## lead titanate (R32)
DFT (PBEsol) results
conventional cell volume (hexagonal axes, 30 atoms): 402.7 Å³

## TaWMo2N4 (Amm2)
DFT (r2SCAN) results
unit cell volume: 164.6 Å³
number of atoms in the cell: 16

## V2RhPt3 (Pmm2)
PET-OMat-S (machine-learned potential) results
unit cell volume (6 atoms): 86.84 Å³
volume per atom: 14.47 Å³

## fcc calcium
DFT-LDA results
cell volume (4 atoms): 151.9 Å³

## β-quartz GeO2 (P6222)
CHGNet 0.3.0 (machine-learned potential) results
unit cell volume (9 atoms): 151.4 Å³

## Ag2TlInS4 (I-4)
WC results
volume of the conventional unit cell: 396.5 Å³
number of formula units Z: 2

## BaGe2 (P6/mmm)
SOGGA11 results
cell volume V (Z = 1): 88.06 Å³

## SiGe (P21)
GFN1-xTB (tight binding) results
unit cell volume: 254.8 Å³
number of formula units Z: 6

## HfCo4Ge6 (I-42m)
DFT (PBEsol) results
volume of the unit cell: 319.3 Å³
number of formula units Z: 2

## MnV2O7 (C2)
r2SCAN+U results
volume of the conventional unit cell: 248.6 Å³
number of formula units Z: 2

## V3Pd4 (P6/mmm)
r2SCAN+SOC results
unit cell volume: 98.48 Å³
number of formula units Z: 1

## MnPdAs2 (P-3m1)
DFT (r2SCAN) results
unit cell volume: 68.84 Å³
number of atoms in the cell: 4
volume per atom: 17.21 Å³

## tetragonal thallium monosulfide (I4/mcm)
DFT-LDA results
cell volume V: 384.2 Å³
number of atoms in the cell: 16

## SrInSnH (P3m1)
PET-OMAD-S+D3(BJ) (machine-learned potential) results
conventional cell volume: 89.64 Å³
number of formula units Z: 1

## MgAl10O16 (P2/m)
DFT (r2SCAN) results
unit cell volume: 248.7 Å³
number of formula units Z: 1

## niobium disilicide (P6/mmm)
MACE-MPA-0 (machine-learned potential) results
unit cell volume (3 atoms): 44.65 Å³

## Cu2CdSnSe3S (Cm)
r2SCAN+D3(BJ)+SOC results
unit-cell volume (16 atoms): 372.0 Å³

## WSSe (P3m1)
r2SCAN+D3(BJ) results
cell volume: 230.5 Å³
number of formula units Z: 4

## Ca6SiCO2 (Fm-3m)
DFT (PBEsol) results
conventional cell volume: 768.7 Å³
number of formula units Z: 4

## Al4PAsSb2 (Ama2)
MACE-MPA-0 (machine-learned potential) results
volume of the unit cell: 813.6 Å³
number of formula units Z: 4

## BaCuSn2 (Cmcm)
GAM results
conventional cell volume: 469.8 Å³
number of formula units Z: 4

## Cd5Se3Te2 (Imm2)
DFT (PBEsol) results
remark: doubtful: two programs disagree under PBEsol
cell volume V: 608.3 Å³
number of atoms in the cell: 20

## KTaSe3 (Pm-3m)
DFT (PBE) results
unit cell volume (5 atoms): 133.7 Å³

## ThPt5Si (R-3m)
DFT (r2SCAN) results
volume of the unit cell (hexagonal axes, 42 atoms): 735.4 Å³

## LiCrF6 (R-3)
r2SCAN+U+rVV10 results
unit cell volume (hexagonal axes): 263.8 Å³
number of formula units Z: 3
volume per atom: 10.99 Å³

## chalcopyrite GaAlP2
MACE-MPA-0 (machine-learned potential) results
cell volume V: 333.2 Å³
number of atoms in the cell: 16

## ScNiSi (P-62m)
optPBE-vdW results
unit-cell volume: 133.8 Å³
number of formula units Z: 3

## cubic Laves phase UIr2
CHGNet 0.3.0 (machine-learned potential) results
unit cell volume: 421.5 Å³
number of formula units Z: 8

## TaPt2Cu (I4/mmm)
EAM (force field) results
remark: doubtful: it relaxed to a cell whose proportions differ from the given one's by over 8%
cell volume: 116.4 Å³
number of atoms in the cell: 8

## In5P3As2 (C2)
SG4 results
unit cell volume: 526.9 Å³
number of formula units Z: 2
volume per atom: 26.35 Å³

## ScZr5Zn4 (P4/mmm)
PET-MAD-S 1.6 (machine-learned potential) results
remark: doubtful: it relaxed to a cell whose proportions differ from the given one's by over 8%
unit-cell volume: 195.3 Å³
number of formula units Z: 1
volume per atom: 19.53 Å³

## Cd3ZnS4 (Amm2)
PET-OMat-S (machine-learned potential) results
unit-cell volume: 393.3 Å³
number of formula units Z: 2